First-principles data

Task: estimate the r2SCAN+rVV10 result for a (100)-oriented K3SbSe3 surface (space group #198).
Answer: surface energy γ 0.31 J m⁻²

Task: estimate the r2SCAN+rVV10 result for the (110) surface of In3AsSe2S (space group Pmn21) (ending in S over InSe).
Answer: surface energy γ 0.54 J m⁻²